Simulation summary

Task: estimate the r²SCAN result for cubic Mn<sub>2</sub>Al<sub>3</sub>Si (space group Fd-3m).
Answer: log moment slope with log volume 1.83 and hydrostatic bulk modulus 107 GPa

Q: What does r²SCAN give for monoclinic Ni<sub>5</sub>Cu<sub>6</sub> (space group C2/m)?
A: The log moment slope with log volume is 3.46 and the hydrostatic bulk modulus is 186 GPa.